When a (103)-oriented tetragonal NdNi2Ge2 surface [I4/mmm] is calculated with PET-MAD, on a structure that it relaxed and DFT didn't, the ΔE_ads of H* (MLFF energy, MLFF-optimised geometry) is -0.08 eV, the ΔE_ads of C* (MLFF energy, MLFF-optimised geometry) is 2.48 eV and the energy of adsorption of CH3 from a machine-learning force field (MLFF) at the MLFF-relaxed geometry is 0.48 eV.
We ran learned potential, on a structure that it relaxed and DFT didn't on a (0001)-oriented trigonal Ru3P2 surface [P-3m1] and found that its ΔE_ads of H* (MLFF energy, MLFF-optimised geometry) is -0.25 eV, its energy of adsorption of CH3 from a machine-learning force field (MLFF) at the MLFF-relaxed geometry is 0.22 eV and its MLP-predicted E_ad of H minus that of CH3 on the MLP-relaxed structure is -0.48 eV.